Simulation summary

formula & symmetry & system & method & result \\
\hline
cubic Mn2FeGa & - & biaxial ε_∥ = -2%, (001) plane & r2SCAN & lowest zone-center optical phonon frequency (negative if imaginary) 196.9 cm^-1 \\
InAl4SbAs4 & #44 & biaxial ε_∥ = +1.5%, (001) plane & PBEsol & lowest zone-center optical phonon frequency (negative if imaginary) 51.02 cm^-1 \\
Al2TeSe4 & #87 & under uniaxial strain of -2% in the [110] direction & r2SCAN & lowest zone-center optical phonon frequency (negative if imaginary) 90.98 cm^-1; direction-averaged optical dielectric constant 7.744; n_avg (long-wavelength limit, mean over directions) 2.783 \\
Sc2MoAl2Ga & C2/m & +5.4% shear strain between [010] and [100] & PET-OMAD-S (machine-learned potential) & lowest zone-center optical phonon frequency (negative if imaginary) 103.2 cm^-1 \\
Mg2Rh & #140 & - & SevenNet-l3i5 (machine-learned potential) & lowest zone-center optical phonon frequency (negative if imaginary) -75.83 cm^-1 \\
Ti2WC2 & #160 & - & PET-OMat-S (machine-learned potential) & lowest zone-center optical phonon frequency (negative if imaginary) 131.2 cm^-1 \\
Ca2CdSe2F2 & #115 & - & PET-MAD-S 1.6 (machine-learned potential) & lowest zone-center optical phonon frequency (negative if imaginary) 59.89 cm^-1 \\
CrSn4 & #229 & lattice fixed to that of CrAl4 & r2SCAN & lowest zone-center optical phonon frequency (negative if imaginary) -69.46 cm^-1 \\
Al2Se2Te & #109 & under 2 GPa & PBEsol & lowest zone-center optical phonon frequency (negative if imaginary) 49.85 cm^-1; direction-averaged lattice contribution to the thermal conductivity at 300 K 2.322 W/mK; phonon thermal conductivity perpendicular to the c-axis at 300 K 2.316 W/mK; κ_L along the c axis at 300 K 2.334 W/mK; direction-averaged lattice contribution to the thermal conductivity at 300 K with every element isotopically pure 2.363 W/mK \\
IrIn6 & P4/mmm & -3% biaxial strain in the (001) plane & PET-OMAD-S (machine-learned potential) & lowest zone-center optical phonon frequency (negative if imaginary) 24.21 cm^-1 \\
TiSn3S3Se5 & P3m1 & - & r2SCAN+rVV10 & lowest zone-center optical phonon frequency (negative if imaginary) 15.55 cm^-1 \\
Ac3H3I2ClBr3 & Cm & - & r2SCAN+D3(BJ) & lowest zone-center optical phonon frequency (negative if imaginary) 45.96 cm^-1 \\
Mg2AgAlSe4 & #121 & - & HSE06 & lowest zone-center optical phonon frequency (negative if imaginary) 49.57 cm^-1 \\
copper chromium disulfide & #194 & - & MACE-MPA-0 (machine-learned potential) & lowest zone-center optical phonon frequency (negative if imaginary) 31.03 cm^-1 \\
CO2 & Pnma & at 3 GPa & PET-OMAD-S+D3(BJ) (machine-learned potential) & lowest zone-center optical phonon frequency (negative if imaginary) 51.24 cm^-1 \\
TaZr3C2N2 & #187 & - & PET-OMat-S (machine-learned potential) & lowest zone-center optical phonon frequency (negative if imaginary) 101.2 cm^-1 \\